Computed values

crystal, space group, functional, remark, result, expt.
melt-quenched amorphous Al0.53Ti0.47Ox, -, r2SCAN+rVV10, a learned potential made the glass, density ρ 3.532 g/cm3; E-modulus 137.392 GPa; mean number of nearest neighbours around a cation 5.090; mean bond length ⟨d⟩ 1.879 Å; energy of formation ΔEf -3.253 eV per atom, -
amorphous Zn46In26Hf15Ga13 oxide, -, r2SCAN+rVV10, a learned potential made the glass, density ρ 6.75 g/cm3, -
Co8Mn7CrS16, P-4, r2SCAN, -, density ρ 3.81 g/cm3; energy above the lowest-energy combination of other phases 35 meV per atom; cohesive energy of the solid 4.26 eV per atom, -
LiSc3O, No. 221, r2SCAN, -, density ρ 2.98 g/cm3; energy above the lowest-energy combination of other phases 148 meV per atom; cohesive energy of the solid 4.45 eV per atom; DOS(EF) 0.95 per eV per atom, -
ScBO3 (scandium borate), No. 63, r2SCAN, -, density ρ 3.30 g/cm3; cohesive energy of the solid 6.99 eV per atom, "ScBO3 (calcite, R-3c): density = 3.47 g/cm³ (X-ray)"
YHfGe2N5, No. 63, r2SCAN, -, density ρ 7.76 g/cm3; energy above the lowest-energy combination of other phases 229 meV per atom; cohesive energy of the solid 5.47 eV per atom, -
melt-quenched amorphous silicon magnesium oxynitride (Si0.88Mg0.12O0.595N0.857), -, r2SCAN+rVV10, a learned potential made the glass, density ρ 2.89 g/cm3, -
ZrNbS4, No. 10, r2SCAN+D3(BJ), -, density ρ 4.151 g/cm3; ⟨dNN⟩ 2.494 Å; unit-cell edge length a 5.853 Å; lattice parameter b 3.498 Å; lattice constant c 6.104 Å; cell angle beta (conventional cell) 90.39 deg, -
SrFe2O4, No. 62, r2SCAN+U, -, density ρ 5.49 g/cm3; energy above the lowest-energy combination of other phases 43 meV per atom, -
LiTa2AsTe2, No. 194, r2SCAN, -, density ρ 9.31 g/cm3; energy above the lowest-energy combination of other phases 99 meV per atom; cohesive energy of the solid 4.74 eV per atom; DOS(EF) 0.12 per eV per atom, -
melt-quenched amorphous Se0.52Sb0.48, -, r2SCAN+rVV10, a learned potential made the glass, density ρ 5.353 g/cm3; E-modulus 21.222 GPa; mean coordination number ⟨r⟩ 2.624; mean bond length ⟨d⟩ 2.686 Å; energy of formation ΔEf -0.139 eV per atom, -
Zr9O10, C2, r2SCAN, -, density ρ 6.86 g/cm3; energy above the lowest-energy combination of other phases 36 meV per atom; cohesive energy of the solid 7.19 eV per atom, -
amorphous Hf44Si35Ti21 oxide, -, r2SCAN+rVV10, a learned potential made the glass, density ρ 5.665 g/cm3; E-modulus 102.762 GPa; mean number of nearest neighbours around a cation 5.312; mean bond length ⟨d⟩ 1.938 Å; energy of formation ΔEf -3.333 eV per atom, -
scheelite-type LiBiF4, -, r2SCAN, -, density ρ 6.22 g/cm3; energy above the lowest-energy combination of other phases -1 meV per atom; cohesive energy of the solid 4.03 eV per atom, -
RbAu2Ga, Pmna, r2SCAN, -, density ρ 8.78 g/cm3; energy above the lowest-energy combination of other phases 53 meV per atom; cohesive energy of the solid 2.93 eV per atom; DOS(EF) 0.24 per eV per atom, -
melt-quenched amorphous Ti0.64Nb0.22Hf0.14Ox, -, r2SCAN+rVV10, a learned potential made the glass, density ρ 4.913 g/cm3; E-modulus 116.169 GPa; mean number of nearest neighbours around a cation 5.798; mean bond length ⟨d⟩ 1.972 Å; energy of formation ΔEf -3.241 eV per atom, -